Computed values

Within HISS+SOC, Ta3Ir intermetallic (Pm-3n) is found to have a unit cell volume (8 atoms) of 134.4 Å³.